Hf5NbMn6 (space group Immm)
functional: r2SCAN
magnetic Curie temperature: 1180 K
mean-field transition temperature TMF: 1520 K
θCW: 1510 K

FeSc₅Te₄ (space group I4/m), at p = 0.5 GPa
functional: BEEF-vdW
magnetization M: 0.1 μ_B/atom

GaNiSc (space group P6̄2m)
functional: PBEsol
ΔEf: -0.7 eV per atom

Ca2Ni (space group Pnma)
functional: r²SCAN+rVV10
44 component of the elastic stiffness tensor in Voigt notation: 6.7 GPa
55 component of the elastic stiffness tensor in Voigt notation: 15.3 GPa
66 component of the elastic stiffness tensor in Voigt notation: 22.7 GPa

chromium diboride (CrB₂) (space group Cmmm), uudd state
functional: r2SCAN
magnetization M: 0.0 μ_B/atom

AsS₂ (space group C2)
functional: r²SCAN+rVV10
11 component of the elastic stiffness tensor in Voigt notation: 101 GPa
12 component of the elastic stiffness tensor in Voigt notation: 22.5 GPa
13 component of the elastic stiffness tensor in Voigt notation: 14.1 GPa
22 component of the elastic stiffness tensor in Voigt notation: 27.2 GPa
23 component of the elastic stiffness tensor in Voigt notation: 5.5 GPa
33 component of the elastic stiffness tensor in Voigt notation: 23.0 GPa

MoSi₂(001) on top of K₂PtCl₄(111)
functional: r²SCAN+rVV10
shortest nearest-neighbour distance across the interface: 2.17 Å
interfacial dipole: 0.58 eV

tetragonal Ge₃Nb₅(101) slab, terminated by half a layer of Ge, with Nb beneath
functional: r2SCAN
average surface stress (fxx + fyy)/2 (positive in tension): 2.1 N/m

Sn3VO5 (space group Pmmn)
functional: r2SCAN
largest local moment: 0.69 Bohr magnetons
Js: 0.00 T
energy gain of the FM state over the most stable alternative spin configuration: -1 meV per magnetic atom

a-Si₁₆.₆Al₁₅.₇B₁₀.₂O₂₈.₈N₂₈.₈
functional: r²SCAN+rVV10
remark: a learned potential made the glass
gravimetric density: 2.782 g/cm^3
modulus of elasticity in tension: 159.625 GPa
average cation CN: 3.922
average bond distance: 1.710 Å
formation energy E_f: -1.968 eV per atom

Ti2MnB6 (space group R-3m)
functional: r2SCAN
lowest zone-centre optic mode frequency (negative when imaginary): 212.7 cm⁻¹

BaO₈Se₂Zn (space group R3̄)
functional: r2SCAN
ε(0): 9

V5Ge (space group Cmmm)
functional: r2SCAN
11 component of the elastic stiffness tensor in Voigt notation: 259 GPa
12 component of the elastic stiffness tensor in Voigt notation: 117 GPa
13 component of the elastic stiffness tensor in Voigt notation: 131 GPa
22 component of the elastic stiffness tensor in Voigt notation: 253 GPa
23 component of the elastic stiffness tensor in Voigt notation: 121 GPa
33 component of the elastic stiffness tensor in Voigt notation: 258 GPa

Br₄LiY (space group P2/m)
functional: r²SCAN+rVV10
volume: 29 Å^3/atom

Fe3Co2Al (space group P4/mmm)
functional: r2SCAN
remark: the magnetic order is undecided
magnetization M: 1.8 μ_B/atom

Ba₂O₅Sc₂ (space group Pbam)
functional: r2SCAN
distance to the convex hull: 18 meV/atom
cohesive energy per atom: 6.35 eV per atom
volumetric mass density: 5.24 g/cm^3